Computed values

At the r²SCAN level, LaAgAl [P-62m] shows a formation enthalpy of -0.40 eV/atom.
According to r2SCAN+rVV10, InZnF3 [Cmcm, orthorhombic] has a magnitude of C_Q(In) of 238 MHz and a highest zero-field quadrupole resonance frequency of the In nuclei of 39.7 MHz.
According to r²SCAN, Cu2SrSe2 [Pnma, orthorhombic] has a formation enthalpy of -1.01 eV/atom.
At the r²SCAN level, Pu2ZnBa3O9 [P-3m1, trigonal] shows a splitting between the top valence band and the next same-spin band of 0.01 eV.
According to r2SCAN+rVV10, rhombohedral As(0001) grown on rhombohedral Bi3Se4(0001) has a work of separation per unit area of 0.261 J/m^2, a minimum interfacial distance of 3.48 Å and a junction contact potential of -0.307 eV.
At the r2SCAN+rVV10 level, GaGeTe3 [Cmc2_1, orthorhombic] shows a mean Bader charge on gallium atoms of 0.66 e, a mean Bader charge on germanium atoms of 0.47 e and a mean Bader charge on tellurium atoms of -0.38 e.
According to HSE06, cubic double perovskite OsDyBa2O6 (remark: 4f levels left out) has a calculated bandgap energy of 1.88 eV.
At the r2SCAN+rVV10 level, La5S8 [I-4, tetragonal] shows an average volume per atom of 25.5 Å^3/atom.
At the r2SCAN shifted to the HSE06 gap level, CrLiO3F [C2/m, monoclinic] shows a threshold energy for direct absorption of 1 per micrometer of 4.45 eV, a calculated optical absorption onset relative to E_g of 0.19 eV, a threshold energy for direct absorption of 10 per micrometer of 4.57 eV, a linear absorption coefficient (direct transitions, 589 nm) of 0.00 per μm and a photovoltaic efficiency limit of a 0.5 μm film from direct optical transitions of 0.0 %.
According to TM, LaMnGe [P4/nmm] has an average volume per atom of 20.7 Å^3/atom.
According to r2SCAN+rVV10, SnRbClF2 [Cm, monoclinic] has an energy above the hull (EAH) of 53 meV/atom, a cohesion energy of 3.82 eV/atom, a density of 3.74 g/cc and an E_form (SOC) of -2.341 eV/atom.
At the r²SCAN level, ZrSmF7 [P2_1, monoclinic] (remark: signs depend on the cell's orientation) shows a linear electrooptic coefficient r22 (electronic only) of -0.03 pm/V, a linear electrooptic coefficient r32 (electronic only) of 0.02 pm/V, a linear electrooptic coefficient r43 (electronic only) of 0.02 pm/V, a linear electrooptic coefficient r12 (electronic only) of 0.01 pm/V, a linear electrooptic coefficient r52 (electronic only) of 0.05 pm/V and a linear electrooptic coefficient r41 (electronic only) of 0.05 pm/V.
At the r2SCAN shifted to the HSE06 gap level, AgPH2Se4 [P1, triclinic] shows a calculated optical absorption onset relative to E_g of 0.18 eV, a threshold energy for direct absorption of 10 per micrometer of 2.84 eV, a linear absorption coefficient (direct transitions, 589 nm) of 0.00 per μm and a photovoltaic efficiency limit of a 0.5 μm film from direct optical transitions of 8.9 %.
At the v2-sregTM level, Ru2MnSb [P4/mmm, tetragonal] shows a calculated bandgap energy of 0.00 eV.
At the r2SCAN with HSE06 band edges level, Al on Sn's site in Ca2Al2Sn2O9 [Pbcn] shows a (+2/+1) defect level above the top of the valence band of 0.69 eV, a (+2/+1) defect level below the bottom of the conduction band of 4.14 eV, a (+1/0) defect level below the bottom of the conduction band of 4.08 eV, a (0/-1) defect level above the top of the valence band of 1.44 eV and a (0/-1) defect level below the bottom of the conduction band of 3.39 eV.
According to r²SCAN, CuCaF4 [I4_1/a, tetragonal] has an energy above the hull (EAH) of 77 meV/atom, a cohesion energy of 4.56 eV/atom and a density of 3.91 g/cc.
At the HSE06 with spin–orbit coupling level, AlSiSe [R-3m] shows a Seebeck coefficient at zero doping and 900 K with 1/τ(E) ∝ DOS(E) of 314 μV/K.
According to HSE06, a (100) slab of AuCo2Zr2 [P4/mbm, tetragonal] (film 10.4 angstroms in thickness) has a DOS within ~0.2 eV of E_F of 0.802 states/eV per atom.
According to r2SCAN+U+rVV10, CsNa2WBr8 [P-1] has a formation enthalpy of -1.12 eV/atom.
At the HSE06 level, Ca4LaY3Se8 [R-3m] shows a calculated bandgap energy of 0.00 eV.
According to r2SCAN shifted to the HSE06 gap with spin–orbit coupling, Al6Sr4PoO12 [I-43m, cubic] has a zero-frequency electronic refractive index of 1.78, an electronic part of the relative permittivity (ε_el) of 3.18, a RI at 589 nm of 1.87, a threshold energy for direct absorption of 1 per micrometer of 2.75 eV, a calculated optical absorption onset relative to E_g of 0.02 eV and a threshold energy for direct absorption of 10 per micrometer of 3.72 eV.
At the r2SCAN+SOC level, Bi2In2S5O [P1] (-0.75% biaxial strain in the (010) plane) shows a calculated bandgap energy of 1.28 eV.
At the r2SCAN with HSE06 band edges level, a Cl-for-O substitution in W2Li2O7 [P-1, triclinic] (crystallographic site 2i, (x, y, z) = (0.08, 0.71, 0.87)) (remark: further charges may be stable) shows a zero-phonon transition energy for hole capture by the q = 0 defect of 3.60 eV, a relaxation energy E_rel (hole capture, initial charge 0) of 0.84 eV, a mean energy of the phonons coupled to hole capture by a centre of charge 0 of 81 meV, a lower limit on the Huang–Rhys factor for hole capture by a center of charge 0 of 10.3, a classical barrier for nonradiative hole capture in charge state 0 of 2.26 eV and an E_em (radiative h⁺ capture, initial charge 0) of 2.76 eV.
At the r2SCAN+rVV10 level, the (010) surface of K2MnP2S6 [P21/c] (ending in K over S) shows a Mn magnetic moment (topmost sites, within atomic spheres) of 4.37 μ_B.